We ran the Boltzmann equation for a metal (on r2SCAN's electron-phonon coupling, with PBEsol's spin-orbit correction) on Sc7As4Te3 (space group R-3m) (spin-orbit: if heavy) and found that its resistivity due to phonon scattering at 300 K, calculated with the r2SCAN functional and any correction for spin-orbit interaction is 25.83 μΩ-cm, its phonon-limited resistivity at 300 K along the most conductive direction (r2SCAN, with any spin-orbit correction) is 17.35 μΩ-cm, its ρ$_{max}$/ρ$_{min}$ over directions (r2SCAN, SOC-corrected where applicable) is 63.67, its electron MFP at 300 K (r²SCAN, incl. SOC correction if any) is 9.1 nm, its r2SCAN Drude scattering time τ of electrons at 300 K, including any SOC correction is 19.4 fs and its 300 K resistivity of 8-nm-wide square nanowires from r2SCAN, corrected for spin-orbit interaction where applicable is 28.6 μΩ-cm.